First-principles data

With SevenNet-0 (machine-learned potential), we obtain for CuOScTe [R-3m] a unit cell volume (hexagonal axes) of 418.8 Å³ and a number of atoms in the cell of 24. With r2SCAN+D3(BJ)-ATM, we obtain for AsO3Y [R3m] a unit cell volume (hexagonal axes, 15 atoms) of 258.0 Å³ and a volume per atom of 17.20 Å³. With PBE+U, we obtain for MnO4SrTl [P2_12_12_1] a volume of the unit cell of 456.1 Å³ and a number of atoms in the cell of 28. With PBE, we obtain for Hf2Si7Tm2V4 [I4/mmm] a cell volume V (Z = 4) of 973.2 Å³ and a volume per atom of 16.22 Å³. Calculations on GeO4Zn2 [I-42m] with PBEsol yield a unit cell volume of 182.9 Å³ and a number of formula units Z of 2. With PBEsol, we obtain for CsBiF4 [C2] a cell volume of 242.1 Å³, a number of atoms in the cell of 12 and a volume per atom of 20.18 Å³. Calculations on Ca3FeNb2O9 [P-3m1] with r2SCAN yield a unit cell volume (15 atoms) of 185.6 Å³. With r2SCAN+rVV10, we obtain for Ba5In4Bi5 [P4nc] a unit cell volume of 1020 Å³ and a number of atoms in the cell of 28. Calculations on Co2FeHf6N6 [Fmmm] with PET-OMat-S (machine-learned potential) yield a conventional cell volume (60 atoms) of 703.4 Å³. Calculations on FeGaMn6Si2 [I4/m] with r2SCAN yield a conventional cell volume (Z = 4) of 488.0 Å³ and a volume per atom of 12.20 Å³. With r2SCAN+rVV10, we obtain for O9Sb2Si3 [P6_3/m] a volume of the conventional unit cell of 374.9 Å³ and a number of atoms in the cell of 28. With r2SCAN+rVV10, we obtain for CuPSn [Pnma] a unit cell volume (Z = 4) of 229.8 Å³. With r2SCAN, we obtain for In5Rh2 [C2/m] a unit cell volume of 284.7 Å³, a number of atoms in the cell of 14 and a volume per atom of 20.34 Å³. Calculations on LiCu5F12 [Cmmm] with r2SCAN yield a volume of the conventional unit cell (36 atoms) of 401.8 Å³ and a volume per atom of 11.16 Å³. With r2SCAN+rVV10, we obtain for Li2Mo3Se3S [P1] a unit-cell volume (18 atoms) of 324.2 Å³. With HSEsol, we obtain for Nd2Te3 [Pnma] a unit cell volume (Z = 4) of 632.0 Å³.